- Sc3Ru2Ag in P4/mmm: r²SCAN K0 116 GPa
- Ca2HfSnN4 in P2/m: r²SCAN K0 167 GPa
- CaAsN in P21/m: r²SCAN K0 67 GPa
- Y2RuGa3 in P63/mmc: r²SCAN K0 107 GPa
- LaMg2Si2 in P-3m1: r²SCAN K0 59 GPa
- dolomite-type SrMgC2O6: MACE-MPA-0 (machine-learned potential) K0 78 GPa
- Ta4GeSi7 in P4mm: PBEsol K0 189 GPa
- Mg2Pt2ZnIn in P-4m2: MACE-MPA-0 (machine-learned potential) K0 73 GPa
- MgAs3P in Pc: PBEsol K0 51 GPa
- SrRuIrP2 in I-4m2: r²SCAN K0 105 GPa
- RbLiF2 in C2/c: r²SCAN K0 36 GPa
- τ-boride Ni21B6Sb2: r²SCAN K0 233 GPa